First-principles data

Crystal & Space group & Functional & Result \\
\hline
TaVCrRu & P4mm, tetragonal & r²SCAN & mean Bader basin volume (Ta) 14.3 Å³; mean Bader basin volume (V) 10.5 Å³; mean Bader basin volume (Cr) 13.0 Å³; mean Bader basin volume (Ru) 18.1 Å³ \\
Ta$_{3}$RuN & Cmcm, orthorhombic & r²SCAN & mean Bader basin volume (Ta) 14.1 Å³; mean Bader basin volume (Ru) 20.1 Å³; mean Bader basin volume (N) 9.9 Å³ \\
Ir$_{2}$Ge$_{3}$ & R$\bar{3}$c, rhombohedral & r²SCAN & mean Bader basin volume (Ir) 20.7 Å³; mean Bader basin volume (Ge) 16.2 Å³ \\
C$_{12}$H$_{14}$CdN$_{4}$O$_{7}$S & Cc, monoclinic & r2SCAN+rVV10 & mean Bader basin volume (Cd) 14.9 Å³; mean Bader basin volume (C) 10.3 Å³; mean Bader basin volume (O) 16.0 Å³; mean Bader basin volume (N) 9.7 Å³; mean Bader basin volume (H) 5.6 Å³; mean Bader basin volume (S) 23.2 Å³ \\
Ca$_{2}$Tc$_{3}$O$_{8}$ & C2/m, monoclinic & r²SCAN & mean Bader basin volume (Ca) 12.2 Å³; mean Bader basin volume (Tc) 10.7 Å³; mean Bader basin volume (O) 13.5 Å³ \\
ScAuIn & P-62c & r²SCAN & mean Bader basin volume (Sc) 11.9 Å³; mean Bader basin volume (Au) 27.5 Å³; mean Bader basin volume (In) 21.7 Å³ \\
Na$_{2}$VO$_{2}$(PO$_{4}$) & P2$_{1}$/c, monoclinic & r²SCAN & mean Bader basin volume (Na) 9.1 Å³; mean Bader basin volume (V) 7.1 Å³; mean Bader basin volume (P) 2.9 Å³; mean Bader basin volume (O) 17.4 Å³ \\
RbYSiO$_{4}$ & P2$_{1}$/m, monoclinic & r²SCAN & mean Bader basin volume (Rb) 26.9 Å³; mean Bader basin volume (Y) 12.8 Å³; mean Bader basin volume (Si) 2.8 Å³; mean Bader basin volume (O) 17.2 Å³ \\
Ta$_{4}$N$_{5}$ & I4/m, tetragonal & r²SCAN & mean Bader basin volume (Ta) 10.4 Å³; mean Bader basin volume (N) 11.7 Å³ \\
La$_{4}$SnP$_{2}$ & I$\bar{4}$2d, tetragonal & r2SCAN+rVV10 & mean Bader basin volume (La) 24.5 Å³; mean Bader basin volume (Sn) 39.4 Å³; mean Bader basin volume (P) 31.4 Å³ \\
CsRb$_{2}$Sn$_{2}$F$_{7}$ & C2/m, monoclinic & r²SCAN & mean Bader basin volume (Cs) 36.4 Å³; mean Bader basin volume (Rb) 27.9 Å³; mean Bader basin volume (Sn) 22.3 Å³; mean Bader basin volume (F) 17.5 Å³ \\
KCuPO$_{4}$ & Cmce, orthorhombic & r2SCAN+U & mean Bader basin volume (K) 20.8 Å³; mean Bader basin volume (Cu) 11.6 Å³; mean Bader basin volume (P) 2.8 Å³; mean Bader basin volume (O) 15.9 Å³ \\
MgZnPo$_{2}$ & I$\bar{4}$2d, tetragonal & r2SCAN+rVV10 & mean Bader basin volume (Mg) 8.4 Å³; mean Bader basin volume (Zn) 18.8 Å³; mean Bader basin volume (Po) 53.8 Å³ \\
EuAg$_{5}$ & P6/mmm, hexagonal & r²SCAN & mean Bader basin volume (Eu) 22.1 Å³; mean Bader basin volume (Ag) 21.0 Å³ \\
Y$_{5}$Ir$_{2}$Ag$_{2}$ & Cmce, orthorhombic & r²SCAN & mean Bader basin volume (Y) 16.8 Å³; mean Bader basin volume (Ir) 31.9 Å³; mean Bader basin volume (Ag) 35.4 Å³ \\
Pd7AuGa2 & I4/mmm & r²SCAN & mean Bader basin volume (Pd) 17.1 Å³; mean Bader basin volume (Au) 17.9 Å³; mean Bader basin volume (Ga) 11.2 Å³ \\